Calculated properties

Na$_{4}$U$_{3}$RuN$_{8}$ in R$\bar{3}$m
functional: DFT (r2SCAN)
mean Bader charge (Na): 0.85 e
mean Bader charge (U): 2.45 e
mean Bader charge (Ru): 0.92 e
mean Bader charge (N): -1.46 e

Tl$_{2}$PuO$_{2}$F$_{4}$ in C2/m
functional: r2SCAN+U
mean Bader charge (Tl): 0.90 e
mean Bader charge (Pu): 2.85 e
mean Bader charge (O): -0.82 e
mean Bader charge (F): -0.75 e

Y$_{2}$Co$_{15}$Ni$_{2}$ in R$\bar{3}$m
functional: DFT (r2SCAN)
mean Bader charge (Y): 1.71 e
mean Bader charge (Co): -0.20 e
mean Bader charge (Ni): -0.21 e

C$_{5}$H$_{3}$Cl$_{2}$HgI$_{2}$N in C2/c
functional: r2SCAN+rVV10
mean Bader charge (Hg): 0.52 e
mean Bader charge (C): 0.28 e
mean Bader charge (N): -1.31 e
mean Bader charge (H): 0.12 e
mean Bader charge (I): -0.28 e
mean Bader charge (Cl): -0.21 e

Sc$_{8}$Ge$_{3}$PSe$_{4}$ in R$\bar{3}$m
functional: DFT (r2SCAN)
mean Bader charge (Sc): 1.64 e
mean Bader charge (Ge): -1.87 e
mean Bader charge (P): -1.85 e
mean Bader charge (Se): -1.41 e

Sr$_{2}$Ag$_{3}$Al in Cm
functional: DFT (r2SCAN)
mean Bader charge (Sr): 1.34 e
mean Bader charge (Ag): -0.97 e
mean Bader charge (Al): 0.23 e

C$_{6}$H$_{7}$O$_{3}$F in P1
functional: r2SCAN+rVV10
mean Bader charge (C): 0.53 e
mean Bader charge (H): 0.09 e
mean Bader charge (O): -1.05 e
mean Bader charge (F): -0.69 e

WMn$_{4}$Al$_{3}$ in P4/mmm
functional: DFT (r2SCAN)
mean Bader charge (W): 0.11 e
mean Bader charge (Mn): -0.78 e
mean Bader charge (Al): 1.01 e

Ba7Sc7F34 in C2/m
functional: DFT (r2SCAN)
mean Bader charge (Ba): 1.76 e
mean Bader charge (Sc): 2.17 e
mean Bader charge (F): -0.81 e

FrMgGaF$_{6}$ in Imma
functional: DFT (r2SCAN)
mean Bader charge (Fr): 0.96 e
mean Bader charge (Mg): 1.80 e
mean Bader charge (Ga): 2.22 e
mean Bader charge (F): -0.83 e

NiPdTaTe$_{3}$ in P2$_{1}$/m
functional: r2SCAN+rVV10
mean Bader charge (Ni): -0.26 e
mean Bader charge (Pd): -0.33 e
mean Bader charge (Ta): 1.41 e
mean Bader charge (Te): -0.27 e

Ti$_{5}$Si$_{3}$N in P6$_{3}$/mcm
functional: DFT (r2SCAN)
mean Bader charge (Ti): 1.33 e
mean Bader charge (Si): -1.65 e
mean Bader charge (N): -1.72 e

C$_{12}$H$_{8}$Br$_{2}$N$_{4}$Ni in Fdd2
functional: r2SCAN+rVV10
mean Bader charge (Ni): 1.06 e
mean Bader charge (C): 0.36 e
mean Bader charge (N): -1.29 e
mean Bader charge (H): 0.12 e
mean Bader charge (Br): -0.57 e

C$_{12}$H$_{13}$Cl$_{3}$O in P2$_{1}$
functional: r2SCAN+rVV10
mean Bader charge (C): 0.10 e
mean Bader charge (H): 0.06 e
mean Bader charge (O): -1.18 e
mean Bader charge (Cl): -0.28 e

Zr$_{2}$TaFe in P4mm
functional: DFT (r2SCAN)
mean Bader charge (Zr): 0.56 e
mean Bader charge (Ta): -0.05 e
mean Bader charge (Fe): -1.06 e

CeAgTeS in R-3m
functional: r2SCAN+rVV10
mean Bader charge (Ag): 0.19 e
mean Bader charge (Ce): 1.82 e
mean Bader charge (Te): -0.78 e
mean Bader charge (S): -1.23 e

Ag$_{3}$Bi$_{3}$GeS$_{8}$ in R$\bar{3}$m
functional: DFT (r2SCAN)
mean Bader charge (Ag): 0.51 e
mean Bader charge (Bi): 1.31 e
mean Bader charge (Ge): 1.40 e
mean Bader charge (S): -0.86 e

YNiPuO6 in P-31c
functional: r2SCAN+U
mean Bader charge (Y): 2.33 e
mean Bader charge (Ni): 1.35 e
mean Bader charge (Pu): 2.76 e
mean Bader charge (O): -1.07 e

Zr$_{2}$NiPtCu$_{2}$In$_{2}$ in P$\bar{4}$m2
functional: DFT (r2SCAN)
mean Bader charge (Zr): 1.57 e
mean Bader charge (Ni): -0.90 e
mean Bader charge (Pt): -1.60 e
mean Bader charge (Cu): -0.46 e
mean Bader charge (In): 0.14 e

(N$_{2}$H$_{6}$)(H$_{2}$PO$_{4}$)$_{2}$ in P2$_{1}$/c
functional: r2SCAN+rVV10
mean Bader charge (N): -0.83 e
mean Bader charge (H): 0.60 e
mean Bader charge (P): 3.87 e
mean Bader charge (O): -1.50 e

Pd$_{6}$Au$_{5}$Te in Immm
functional: DFT (r2SCAN)
mean Bader charge (Pd): 0.03 e
mean Bader charge (Au): -0.13 e
mean Bader charge (Te): 0.50 e

BaSr$_{3}$Zr$_{4}$O$_{12}$ in Pm
functional: DFT (r2SCAN)
mean Bader charge (Ba): 1.55 e
mean Bader charge (Sr): 1.62 e
mean Bader charge (Zr): 2.65 e
mean Bader charge (O): -1.42 e

Ca$_{7}$VN$_{6}$ in Pbcn
functional: DFT (r2SCAN)
mean Bader charge (Ca): 1.36 e
mean Bader charge (V): 1.81 e
mean Bader charge (N): -1.89 e

LiReCl$_{6}$ in C2/m
functional: r2SCAN+rVV10
mean Bader charge (Li): 0.90 e
mean Bader charge (Re): 1.97 e
mean Bader charge (Cl): -0.48 e